First-principles data

When NaAlTe2 (P-4m2) is calculated with r²SCAN+rVV10, the volume of the unit cell (4 atoms) is 134.6 Å³ and the volume per atom is 33.65 Å³. When Gd$_3$MgO (No. 221) is calculated with DFT-r2SCAN, the unit-cell volume is 116.9 Å³ and the number of atoms in the cell is 5.